DFT results

Calculations on Al2RuTa in No. 139 with DFT (PBEsol) yield an E_form of -0.2 eV/atom.

With r2SCAN+rVV10, we obtain for Al2Mg2SbSe5 in No. 164 a net magnetization of 0.0 μB per atom.

Calculations on cubic Br3CaCs with DFT (PBE) yield a mean atomic volume of 38 A^3/atom.

With PET-OMAD-S (machine-learned potential), we obtain for Mg4SSe3 in No. 221 an E_form of -1.3 eV/atom.

Calculations on B3 AlP with PW91 yield a calculated direct gap E_g,dir of 3.253 eV. Experimentally, it has a smallest direct gap of 3.6 eV (cubic, 4.2 K, at Γ point).

Calculations on Li2N3Ni2Sr2 in No. 139 (double counting: following, kelvin: 600) with PBEsol+DMFT at 600 K, paramagnetic yield a paramagnetic DMFT band gap of 0.0 eV, a m*/m_DFT from DMFT of 1.6, a DMFT Sommerfeld coefficient per mole of formula units of 28.4 mJ/(mol K²), a largest long-lived local moment along one axis in paramagnetic DMFT of 0.3 Bohr magnetons and a maximum DMFT instantaneous local moment √⟨m_z²⟩ of 1.06 Bohr magnetons.

With r2SCAN meta-GGA, we obtain for CsIn4As2 in I4/mmm a maximum zone-center phonon frequency without the nonanalytic correction of 215 cm-1, a min. optical phonon freq. of 21 cm-1 and a frequency of Cs vibrating in phase with its periodic images of 32 cm-1.

Calculations on CaZn2Si2 in I4/mmm with DFT (PBEsol) yield a fully quasi-harmonic average linear thermal expansivity at 300 K using the PBEsol functional of 17.4 10⁻⁶/K and a PBEsol percentage of the other modes' thermal expansion cancelled at 300 K by phonons that stiffen on expansion of 0.0 %.

With DFT (PBE), we obtain for InBN2 in P-4m2 (-1% biaxial strain in the (001) plane) a mean atomic volume of 10 A^3/atom.

With r2SCAN meta-GGA, we obtain for vulcanite CuTe a crystallographic density D_x of 6.57 g/cm³, an energy of cohesion of 3.16 eV/atom and a DOS at E_F of 0.35 per eV per atom. When it is measured, the density is 7.09 g/cm³ (orthorhombic, 298 K) and the cohesive energy is 578 kJ/mol (heats of formation).

With HSE06 hybrid DFT, we obtain for VN3S2Cl2 in P-1 a calculated smallest valence-to-conduction band separation at the same k-point of 1.80 eV.

Calculations on Ge3Si in No. 156 (uniaxially strained by +1.2% along [1-100]) with DFT (PBEsol) yield an elastic strain energy of 1.102 meV atom⁻¹ and a uniaxial normal stress (compression negative) of 1.504 GPa.